DFT results

K4MnMo3O12 [P-1] was studied in r2SCAN+U, where its average Bader volume per K atom equals 20.4 Å3, its average Bader volume per Mn atom equals 10.6 Å3, its average Bader volume per Mo atom equals 11.2 Å3 and its average Bader volume per O atom equals 18.9 Å3.
Ni4RhTi [F-43m] was studied in DFT-r2SCAN, where its average Bader volume per Ti atom equals 9.4 Å3, its average Bader volume per Ni atom equals 11.2 Å3 and its average Bader volume per Rh atom equals 16.7 Å3.
C7H7BrOS [P2_12_12_1] was studied in r2SCAN+rVV10, where its average Bader volume per C atom equals 11.2 Å3, its average Bader volume per H atom equals 6.2 Å3, its average Bader volume per O atom equals 18.1 Å3, its average Bader volume per S atom equals 16.9 Å3 and its average Bader volume per Br atom equals 36.7 Å3.
Within DFT-r2SCAN, B4ScW [Immm] is found to have an average Bader volume per Sc atom of 8.4 Å3, an average Bader volume per W atom of 13.0 Å3 and an average Bader volume per B atom of 8.2 Å3.
Within DFT-r2SCAN, F6MgRb2Sn [Fm-3m] is found to have an average Bader volume per Rb atom of 24.8 Å3, an average Bader volume per Mg atom of 4.5 Å3, an average Bader volume per Sn atom of 18.2 Å3 and an average Bader volume per F atom of 15.6 Å3.
AsGePt6Sr2 [C2/m] was studied in DFT-r2SCAN, where its average Bader volume per Sr atom equals 18.7 Å3, its average Bader volume per Pt atom equals 23.5 Å3, its average Bader volume per Ge atom equals 14.7 Å3 and its average Bader volume per As atom equals 16.6 Å3.
Within r2SCAN+rVV10, C9H11CdClN6O [P-1] is found to have an average Bader volume per Cd atom of 15.8 Å3, an average Bader volume per C atom of 9.5 Å3, an average Bader volume per O atom of 16.4 Å3, an average Bader volume per N atom of 12.6 Å3, an average Bader volume per H atom of 6.3 Å3 and an average Bader volume per Cl atom of 35.5 Å3.
Within r2SCAN+rVV10, BaAu2GeTe2Se2 [C2] is found to have an average Bader volume per Ba atom of 29.4 Å3, an average Bader volume per Au atom of 27.8 Å3, an average Bader volume per Ge atom of 17.5 Å3, an average Bader volume per Te atom of 37.4 Å3 and an average Bader volume per Se atom of 32.0 Å3.
I-Cu2S4W was studied in r2SCAN+rVV10, where its average Bader volume per Cu atom equals 13.2 Å3, its average Bader volume per W atom equals 14.1 Å3 and its average Bader volume per S atom equals 26.6 Å3.
S5SbSc6 [C2/m] was studied in DFT-r2SCAN, where its average Bader volume per Sc atom equals 11.1 Å3, its average Bader volume per Sb atom equals 33.6 Å3 and its average Bader volume per S atom equals 25.5 Å3.
Within DFT-r2SCAN, Mn2TaTi2 [Cmcm] is found to have an average Bader volume per Ti atom of 10.9 Å3, an average Bader volume per Ta atom of 17.2 Å3 and an average Bader volume per Mn atom of 16.1 Å3.
Within DFT-r2SCAN, Nb4Pt5Sn5 [I-4] is found to have an average Bader volume per Nb atom of 15.1 Å3, an average Bader volume per Pt atom of 26.1 Å3 and an average Bader volume per Sn atom of 22.2 Å3.
GaInSnZn [F-43m] was studied in DFT-r2SCAN, where its average Bader volume per Zn atom equals 18.5 Å3, its average Bader volume per In atom equals 23.1 Å3, its average Bader volume per Ga atom equals 20.3 Å3 and its average Bader volume per Sn atom equals 25.8 Å3.
Ba3Sr2As3 [P63/mcm] was studied in r2SCAN+rVV10, where its average Bader volume per Ba atom equals 31.8 Å3, its average Bader volume per Sr atom equals 21.4 Å3 and its average Bader volume per As atom equals 43.3 Å3.
TlC3H2S [P-1] was studied in DFT-r2SCAN, where its average Bader volume per Tl atom equals 32.2 Å3, its average Bader volume per C atom equals 10.9 Å3, its average Bader volume per H atom equals 5.7 Å3 and its average Bader volume per S atom equals 26.8 Å3.
CaRhSn5 [P4/mmm] was studied in DFT-r2SCAN, where its average Bader volume per Ca atom equals 14.2 Å3, its average Bader volume per Rh atom equals 20.7 Å3 and its average Bader volume per Sn atom equals 27.0 Å3.
CrTaTi [Imma] was studied in DFT-r2SCAN, where its average Bader volume per Ti atom equals 11.9 Å3, its average Bader volume per Ta atom equals 20.9 Å3 and its average Bader volume per Cr atom equals 16.1 Å3.
Ca10FSn6 [I-42m] was studied in DFT-r2SCAN, where its average Bader volume per Ca atom equals 16.5 Å3, its average Bader volume per Sn atom equals 53.7 Å3 and its average Bader volume per F atom equals 15.9 Å3.
Within DFT-r2SCAN, AlCa2Ge3Pt4 [P-4m2] is found to have an average Bader volume per Ca atom of 13.3 Å3, an average Bader volume per Pt atom of 25.7 Å3, an average Bader volume per Al atom of 7.0 Å3 and an average Bader volume per Ge atom of 16.3 Å3.
Within DFT-r2SCAN, Si6VW2 [C222] is found to have an average Bader volume per V atom of 9.6 Å3, an average Bader volume per W atom of 15.1 Å3 and an average Bader volume per Si atom of 13.0 Å3.
Within r2SCAN+rVV10, Ca2AsBr [C2/c] is found to have an average Bader volume per Ca atom of 14.6 Å3, an average Bader volume per As atom of 42.4 Å3 and an average Bader volume per Br atom of 38.0 Å3.
Within r2SCAN+rVV10, Ca2CoIr [R3m] is found to have an average Bader volume per Ca atom of 24.7 Å3, an average Bader volume per Co atom of 20.2 Å3 and an average Bader volume per Ir atom of 36.2 Å3.
Cu2O5Tm2 [Pna2_1] was studied in r2SCAN+U, where its average Bader volume per Tm atom equals 12.2 Å3, its average Bader volume per Cu atom equals 11.0 Å3 and its average Bader volume per O atom equals 13.2 Å3.
Within DFT-r2SCAN, Au3BaSr6 [P2_1/m] is found to have an average Bader volume per Ba atom of 55.2 Å3, an average Bader volume per Sr atom of 32.2 Å3 and an average Bader volume per Au atom of 58.3 Å3.
F4FeRb [Pmmn] was studied in r2SCAN+U, where its average Bader volume per Rb atom equals 25.4 Å3, its average Bader volume per Fe atom equals 7.2 Å3 and its average Bader volume per F atom equals 14.8 Å3.
Se2Ta [C2/m] was studied in r2SCAN+rVV10, where its average Bader volume per Ta atom equals 13.6 Å3 and its average Bader volume per Se atom equals 26.5 Å3.
Within DFT-r2SCAN, Ba4BiInO8 [Cmmm] is found to have an average Bader volume per Ba atom of 24.4 Å3, an average Bader volume per Bi atom of 11.9 Å3, an average Bader volume per In atom of 11.2 Å3 and an average Bader volume per O atom of 15.1 Å3.
Within DFT-r2SCAN, Ba3Pd2Sn4 [C2/m] is found to have an average Bader volume per Ba atom of 29.8 Å3, an average Bader volume per Pd atom of 30.5 Å3 and an average Bader volume per Sn atom of 35.4 Å3.
Nb6Sn5 [Immm] was studied in DFT-r2SCAN, where its average Bader volume per Nb atom equals 17.2 Å3 and its average Bader volume per Sn atom equals 23.7 Å3.
Within r2SCAN+rVV10, RbTl3Br6 [P21/c] is found to have an average Bader volume per Rb atom of 28.6 Å3, an average Bader volume per Tl atom of 28.2 Å3 and an average Bader volume per Br atom of 38.8 Å3.
Within DFT-r2SCAN, FeNiPt2 [I4/mmm] is found to have an average Bader volume per Fe atom of 9.6 Å3, an average Bader volume per Ni atom of 10.3 Å3 and an average Bader volume per Pt atom of 17.1 Å3.
Within DFT-r2SCAN, O6PaRa3 [R-3] is found to have an average Bader volume per Ra atom of 31.0 Å3, an average Bader volume per Pa atom of 15.9 Å3 and an average Bader volume per O atom of 18.4 Å3.